crystal & symmetry & case & theory & remark & result \\
\hline
Al1 Ga1 Mg3 N4 & Cc & Co_Al, 1 of 4 replaced & DFT-r2SCAN & - & total magnetization of the cell 4 Bohr magnetons; maximum local spin moment 2.594 Bohr magnetons \\
Ca4 Cu5 Sn2 Zn1 & Amm2 & - & HISS & - & electronic density of states near the Fermi level (within about 0.4 eV) 0.334 states/eV per atom \\
Ca1 Cu4 Rh1 & F-43m & - & DFT-r2SCAN & - & resistivity ρ at 300 K 22.7 uOhm cm \\
La1 N3 V1 & P1 & - & DFT-r2SCAN & - & highest polar longitudinal optical phonon frequency 957 1/cm \\
TiNb3Ga2N2 & P3m1 & - & DFT-r2SCAN & - & plasma frequency 3.29 eV; root-mean-square Fermi velocity 4.02 ×10⁵ m/s; resistivity–mean free path product (ρλ) 19.4 ×10⁻¹⁶ Ω m²; lowest free-carrier plasma energy 1.38 eV; maximum plasma energy ħω_p 3.90 eV; figure of merit ρλ along the optimal transport axis 13.9 ×10⁻¹⁶ Ω m² \\
Al8 Cu4 Zr1 & I4/mmm & - & DFT-HSE06 & - & electronic density of states near the Fermi level (within about 0.4 eV) 0.275 states/eV per atom \\
CdRh2O4 & Fd-3m & on the lattice of ZnRh2O4 & DD-RSH-CAM & - & calculated band gap Eg 3.88 eV \\
As1 Pt1 Y1 & P63/mmc & p-type transport & r2SCAN with spin–orbit coupling & The undoped crystal's own electrons and holes change the coefficient by 10 μV/K or more up to 10²¹ per cm³ at 300 K, up to 10²¹ at 600 K and up to 10²¹ at 900 K, and the second set's often at heavier doping and lower temperature too. Those values, of which some even have their sign reversed, hang on the overlap, and on giving electrons and holes the same relaxation time. r2SCAN can close a real gap & absolute Seebeck coefficient S(T = 300 K) at doping level N = 1e+19 cm⁻³ -8 uV/K; absolute Seebeck coefficient S(T = 300 K) at doping level N = 1e+20 cm⁻³ -8 uV/K; absolute Seebeck coefficient S(T = 300 K) at doping level N = 1e+21 cm⁻³ -10 uV/K \\